First-principles data

Task: estimate the r2SCAN+rVV10 result for H1 Li1 O3 P1 Tl1 (C2, #5).
Answer: vibrational free energy (50 K) 101 meV/atom, vibrational free energy (100 K) 98 meV/atom, vibrational free energy (200 K) 85 meV/atom, vibrational free energy (298 K) 65 meV/atom, vibrational free energy (600 K) -25 meV/atom and vibrational free energy (1000 K) -193 meV/atom

Q: What does r2SCAN give for Na1 O12 Sb3 Sr4 (P21/c, #14)?
A: The vibrational free energy (50 K) is 59 meV/atom, the vibrational free energy (100 K) is 57 meV/atom, the vibrational free energy (200 K) is 46 meV/atom, the vibrational free energy (298 K) is 27 meV/atom, the vibrational free energy (600 K) is -70 meV/atom and the vibrational free energy (1000 K) is -254 meV/atom.

Task: estimate the r2SCAN result for Ba1 F4 (P21/m, #11).
Answer: vibrational free energy (50 K) 39 meV/atom, vibrational free energy (100 K) 36 meV/atom, vibrational free energy (200 K) 18 meV/atom, vibrational free energy (600 K) -133 meV/atom and vibrational free energy (1000 K) -356 meV/atom

Task: estimate the r2SCAN result for Ag2 Be1 S4 Si1 (I-4, #82).
Answer: vibrational free energy (50 K) 47 meV/atom, vibrational free energy (100 K) 43 meV/atom, vibrational free energy (200 K) 26 meV/atom, vibrational free energy (298 K) 1 meV/atom, vibrational free energy (600 K) -118 meV/atom and vibrational free energy (1000 K) -332 meV/atom

Q: What does r2SCAN give for cesium iodate (R3m, #160)?
A: The vibrational free energy (50 K) is 50 meV/atom, the vibrational free energy (100 K) is 45 meV/atom, the vibrational free energy (200 K) is 24 meV/atom, the vibrational free energy (298 K) is -6 meV/atom, the vibrational free energy (600 K) is -134 meV/atom and the vibrational free energy (1000 K) is -362 meV/atom.

Q: What does r2SCAN give for Au1 O2 Sc1 (R-3m, #166)?
A: The vibrational free energy (50 K) is 57 meV/atom, the vibrational free energy (100 K) is 54 meV/atom, the vibrational free energy (200 K) is 41 meV/atom, the vibrational free energy (298 K) is 20 meV/atom, the vibrational free energy (600 K) is -83 meV/atom and the vibrational free energy (1000 K) is -275 meV/atom.

Q: What does r2SCAN+rVV10 give for molybdenite (molybdenum disulfide) (P63/mmc, #194)?
A: The vibrational free energy (50 K) is 55 meV/atom, the vibrational free energy (100 K) is 53 meV/atom, the vibrational free energy (200 K) is 44 meV/atom, the vibrational free energy (298 K) is 27 meV/atom, the vibrational free energy (600 K) is -65 meV/atom and the vibrational free energy (1000 K) is -244 meV/atom.

Task: estimate the r2SCAN+U result for Ca2 O4 V1 (I-42d, #122).
Answer: vibrational free energy (50 K) 64 meV/atom, vibrational free energy (100 K) 62 meV/atom, vibrational free energy (200 K) 53 meV/atom, vibrational free energy (298 K) 36 meV/atom, vibrational free energy (600 K) -52 meV/atom and vibrational free energy (1000 K) -225 meV/atom

Task: estimate the r2SCAN result for Gd2MoO6 (C2/c).
Answer: vibrational free energy (50 K) 64 meV/atom, vibrational free energy (100 K) 62 meV/atom, vibrational free energy (200 K) 52 meV/atom, vibrational free energy (298 K) 33 meV/atom, vibrational free energy (600 K) -59 meV/atom and vibrational free energy (1000 K) -238 meV/atom

Q: What does r2SCAN give for I6 O18 Rb2 Sn1 (R-3, #148)?
A: The vibrational free energy (50 K) is 60 meV/atom, the vibrational free energy (100 K) is 57 meV/atom, the vibrational free energy (200 K) is 43 meV/atom, the vibrational free energy (298 K) is 21 meV/atom, the vibrational free energy (600 K) is -85 meV/atom and the vibrational free energy (1000 K) is -280 meV/atom.

Task: estimate the r2SCAN+rVV10 result for sodium octahydrotriborate (Pmn21, #31).
Answer: vibrational free energy (50 K) 199 meV/atom, vibrational free energy (100 K) 198 meV/atom, vibrational free energy (200 K) 193 meV/atom, vibrational free energy (298 K) 184 meV/atom, vibrational free energy (600 K) 137 meV/atom and vibrational free energy (1000 K) 38 meV/atom

Q: What does r2SCAN+rVV10 give for Ba2BiInS5 (Cmc21)?
A: The vibrational free energy (50 K) is 28 meV/atom, the vibrational free energy (100 K) is 23 meV/atom, the vibrational free energy (200 K) is 1 meV/atom, the vibrational free energy (298 K) is -32 meV/atom, the vibrational free energy (600 K) is -177 meV/atom and the vibrational free energy (1000 K) is -429 meV/atom.

Task: estimate the r2SCAN+rVV10 result for ordered CdGeAs1.5P0.5 (C2, #5).
Answer: vibrational free energy (50 K) 32 meV/atom, vibrational free energy (100 K) 27 meV/atom, vibrational free energy (200 K) 6 meV/atom, vibrational free energy (298 K) -25 meV/atom, vibrational free energy (600 K) -164 meV/atom and vibrational free energy (1000 K) -407 meV/atom

Q: What does r2SCAN give for O9 Rb2 Si4 (P63/m, #176)?
A: The vibrational free energy (50 K) is 90 meV/atom, the vibrational free energy (100 K) is 89 meV/atom, the vibrational free energy (200 K) is 81 meV/atom, the vibrational free energy (298 K) is 66 meV/atom, the vibrational free energy (600 K) is -8 meV/atom and the vibrational free energy (1000 K) is -158 meV/atom.

Q: What does r2SCAN+rVV10 give for Cl3 O2 Re1 (Pnnm, #58)?
A: The vibrational free energy (50 K) is 53 meV/atom, the vibrational free energy (100 K) is 48 meV/atom, the vibrational free energy (200 K) is 31 meV/atom, the vibrational free energy (298 K) is 4 meV/atom, the vibrational free energy (600 K) is -116 meV/atom and the vibrational free energy (1000 K) is -331 meV/atom.

Task: estimate the r2SCAN result for Cs1 H4 O5 Sb1 (P-1, #2).
Answer: vibrational free energy (50 K) 152 meV/atom, vibrational free energy (100 K) 150 meV/atom, vibrational free energy (200 K) 140 meV/atom, vibrational free energy (298 K) 125 meV/atom, vibrational free energy (600 K) 49 meV/atom and vibrational free energy (1000 K) -97 meV/atom